First-principles data

DFT (r2SCAN) predicts that BaSr9Ca2 in P4/mmm has a distance between the nearest strontium and calcium atoms of 4.21 Å, a distance between nearest strontium atoms of 4.21 Å and a distance between the nearest barium and strontium atoms of 4.28 Å.